Calculated properties

Within VASP (PBEsol with hybrid band edges), AlAs with dopant densities of 10^19 cm⁻³ for Cd and 10^18.7 cm⁻³ for Te after growth at 900 °C with anion share 0.85 (remark: in holes, at the solubility limit) is found to have a log10 of the doping limit per cm³ of 17.49.
Within HSE (33% exact exchange) defect energies with mass action, CuGaSe2 with Be impurities at 10^19 cm⁻³, obtained under growth conditions of T = 880 °C, anion share 0.62 and Cu share 1 (remark: in holes, at the solubility limit) is found to have a log10 of the doping limit per cm³ of 19.86.
Within VASP (PBEsol), BAs containing 10^19 Be atoms/cm³, grown at 900 °C and anion richness 0.2 (0 = anion-poor, 1 = anion-rich) (remark: in holes, at the solubility limit) is found to have a log10 of the doping limit per cm³ of 19.87.
SnO containing 10^16.3 Na atoms/cm³, grown at 300 °C and anion richness 1 (0 = anion-poor, 1 = anion-rich) was studied in VASP (PBEsol) (remark: in holes, at the solubility limit), where its log10 of the doping limit per cm³ equals 19.35.
Within VASP (PBEsol with hybrid band edges), a 4H-SiC crystal grown at 1800 °C (anion share 0.8) with Al incorporated at 10^20.2 cm⁻³ (remark: in holes, at the solubility limit) is found to have a log10 of the doping limit per cm³ of 17.24.
GaSb containing 10^18.93 Cd atoms/cm³, grown at 520 °C and anion richness 0.5 (0 = anion-poor, 1 = anion-rich) was studied in VASP (PBEsol with hybrid band edges) (remark: in holes, at the solubility limit), where its log10 of the doping limit per cm³ equals 19.47.
a diamond (C) crystal grown at a temperature of 1700 °C with 10^19.65 boron atoms per cubic centimeter was studied in VASP (PBEsol with hybrid band edges) (remark: in holes, at the solubility limit), where its log10 of the doping limit per cm³ equals 17.76.
GaP with 24% GaAs, doped with 10^17.25 cm⁻³ Be, grown at 800 °C with anion share 0.4 and 10^−1 bar of hydrogen, annealed at 550 °C was studied in HSE (33% exact exchange) defect energies in mass action (remark: in holes, at the solubility limit), where its log10 of the doping limit per cm³ equals 19.10.
GaSe with dopant densities of 10^17.9 cm⁻³ for Zn and 10^20.7 cm⁻³ for Te after growth at 900 °C with anion share 0.8 was studied in our DFT code (r²SCAN) (remark: in holes, at the solubility limit), where its log10 of the doping limit per cm³ equals 17.90.
Within our DFT code (r²SCAN), 600 °C-grown Si_(1−x)Ge_x:Ga (x = 45%, Ga concentration 10^20 cm⁻³) (remark: in holes, at the solubility limit) is found to have a log10 of the doping limit per cm³ of 20.27.
GaSb containing 10^20.25 Zn atoms/cm³, grown at 700 °C and anion richness 1 (0 = anion-poor, 1 = anion-rich) was studied in HSE (33% exact exchange) defect energies in mass action (remark: in holes, at the solubility limit), where its log10 of the doping limit per cm³ equals 20.47.
GaAs, doped with 10^19.9 cm⁻³ Be, grown at 1000 °C with anion share 0.5 and 10^−3.5 bar of hydrogen, annealed at 350 °C was studied in VASP (PBEsol with hybrid band edges) (remark: in holes, at the solubility limit), where its log10 of the doping limit per cm³ equals 20.23.
Within VASP (PBEsol), ZnSe containing 10^19 Li atoms/cm³, grown at 600 °C and anion richness 1 (0 = anion-poor, 1 = anion-rich) (remark: in holes, at the solubility limit) is found to have a log10 of the doping limit per cm³ of 19.48.
GaSb containing 10^20.53 Be atoms/cm³, grown at 700 °C and anion richness 1 (0 = anion-poor, 1 = anion-rich) was studied in our DFT code (r²SCAN) (remark: in holes, at the solubility limit), where its log10 of the doping limit per cm³ equals 20.65.
Within HSE (33% exact exchange) defect energies in mass action, a solid solution of 20 mol% CdTe in ZnTe, Li-doped at a level of 10^18.9 cm⁻³, after growth at 950 °C with anion share 1 (remark: in holes, at the solubility limit) is found to have a log10 of the doping limit per cm³ of 19.39.
Within VASP (PBEsol with hybrid band edges), MoS2 doped to 10^20.7 cm⁻³ with tantalum, grown at 600 °C in 10^−4 bar of hydrogen with the anion chemical potential a fraction 1 of the way from the anion-poor to the anion-rich limit, and subsequently annealed at 600 °C (remark: hydrogen from H2 or its compound with the anion, whichever gives it the lower chemical potential; in holes, at the solubility limit) is found to have a log10 of the doping limit per cm³ of 18.64.
Within our DFT code (r²SCAN), a 4H-SiC crystal grown at 2200 °C (anion share 1) with Ga incorporated at 10^20.6 cm⁻³ (remark: in holes, at the solubility limit) is found to have a log10 of the doping limit per cm³ of 19.38.
(Nb, O) co-doped MoS2–5% WS2 (10^20.6 cm⁻³ Nb, 10^16.3 cm⁻³ O) annealed at 675 °C after growth at 1100 °C in 10^−4 bar of hydrogen at anion share 1 was studied in our DFT code (r²SCAN) (remark: hydrogen from H2 or its compound with the anion, whichever gives it the lower chemical potential; in holes, at the solubility limit), where its log10 of the doping limit per cm³ equals 20.71.
(Ta, O) co-doped MoSe2–40% MoS2 (10^20.7 cm⁻³ Ta, 10^16.3 cm⁻³ O) annealed at 675 °C after growth at 1100 °C in 10^−4 bar of hydrogen at anion share 0 was studied in our DFT code (r²SCAN) (remark: hydrogen from H2 or its compound with the anion, whichever gives it the lower chemical potential; in holes, at the solubility limit), where its log10 of the doping limit per cm³ equals 20.95.
Within VASP (PBEsol), MoTe2 containing 10^18 As atoms/cm³, grown at 650 °C and anion richness 0.3 (0 = anion-poor, 1 = anion-rich) (remark: in holes, at the solubility limit) is found to have a log10 of the doping limit per cm³ of 18.16.
Within VASP (PBEsol), Si with 5% Ge, doped with 10^18.5 cm⁻³ B, grown at 900 °C (remark: in holes, at the solubility limit) is found to have a log10 of the doping limit per cm³ of 19.68.
ZnTe, doped with 10^17 cm⁻³ P, grown at 700 °C with anion share 0.1 was studied in VASP (PBEsol) (remark: in holes, at the solubility limit), where its log10 of the doping limit per cm³ equals 20.05.
SnO, doped with 10^18.75 cm⁻³ Tl, grown at 300 °C with anion share 1 and 10^0 bar of hydrogen was studied in VASP (PBEsol) (remark: hydrogen from H2 or its compound with the anion, whichever gives it the lower chemical potential; in holes, at the solubility limit), where its log10 of the doping limit per cm³ equals 19.38.
CdTe with 50% ZnTe, doped with 10^17.25 cm⁻³ Na, grown at 620 °C with anion share 1 was studied in our DFT code (r²SCAN) (remark: in holes, at the solubility limit), where its log10 of the doping limit per cm³ equals 18.60.